r2SCAN meta-GGA predicts that calcium oxide (CaO) in No. 194 has a ∂E_g/∂p of 1.5 meV/GPa, a computed hydrostatic deformation potential of the gap (dE_g/dlnV) of -0.17 eV, a computed volume deformation potential of the minimum direct band gap of -0.15 eV and a bulk modulus (K) of 115 GPa. In experiments on CaO (rocksalt (B1), Fm-3m), the bulk modulus is 110 GPa (approximate value). HSE06 + spin-orbit coupling predicts that electrons in NbSbF10 in P-1 (remark: The electrons are so heavy that they may hop rather than move in bands, which the calculation assumes) has a Seebeck coefficient α for a doping density of 1e+18/cm³ at 600 K of -789 μV K⁻¹, a Seebeck coefficient α for a doping density of 1e+19/cm³ at 600 K of -591 μV K⁻¹, a Seebeck coefficient α for a doping density of 1e+20/cm³ at 600 K of -392 μV K⁻¹ and a Seebeck coefficient α for a doping density of 1e+21/cm³ at 600 K of -188 μV K⁻¹. r2SCAN meta-GGA predicts that Pt2Cu2Au3 in P-1 has a ρλ along the worst axis of 14.0 ×10⁻¹⁶ Ω m². r2SCAN meta-GGA predicts that SrLa3Ru in No. 65 has a shear modulus of 13 GPa and a Young's modulus (Y) of 35 GPa. r2SCAN+rVV10 and r2SCAN predicts that BaGeAs2 in No. 122 has a largest longitudinal piezoelectric stress constant of 0.44 C m⁻², a longitudinal d_max of 9.5 pC/N, a largest piezoelectric shear constant d of 29.5 pC/N, a magnitude of the hydrostatic piezoelectric coefficient d_h of 0.0 pC/N, a maximum longitudinal piezoelectric voltage coefficient of 55.6 mV m/N and a max. coupling kt² of 1.8 %. r2SCAN+rVV10 gives dilute titanium substituting for tin (Ti_Sn) in alpha-tin monoxide in No. 129 (remark: with a chemical potential of 0.0 eV for the replaced atom) a solution energy referenced to the solute's elemental chemical potential of -1.69 eV. r2SCAN+D3(BJ)-ATM gives a sheet of ordered HfS0.25Se1.5Te0.25 in No. 8 (2 layers) an energy of cleavage of 0.3 J/m². PET-OMAD-S (machine-learned potential) predicts that strontium phosphide (Sr3P2) in No. 164 has a lowest q = 0 optical phonon frequency ν_opt (minus sign if imaginary) of 105.4 cm-1. r2SCAN+rVV10 gives amorphous Ge17Si21Te62 (at.%) (remark: a learned potential made the glass) a ρ of 4.785 g/cm3, a Young's modulus (Y) of 22.183 GPa, an average coordination number of 2.757, a mean bond length of 2.591 Å and a formation energy per atom (E_form) of 0.036 eV/atom. r2SCAN shifted to the HSE06 gap gives chalcopyrite BeGeP2 a refractive index in the long-wavelength limit of 3.04, an ion-clamped dielectric constant of 9.25, a refractive index at 589 nm of 3.32, a zero-frequency electronic birefringence Δn(0) of 0.032, a Δn(589 nm) of 0.044 and an optical absorption edge at 1 μm⁻¹ (direct transitions only) of 2.87 eV. r2SCAN meta-GGA gives sodium orthovanadate (Na3VO4) in No. 121 a computed direct gap E_g^dir of 4.51 eV. DFT (PBEsol) predicts that WCo in Pmma (+0.75% biaxial strain in the (001) plane) has a lowest q = 0 optical phonon frequency ν_opt (minus sign if imaginary) of 70.21 cm-1.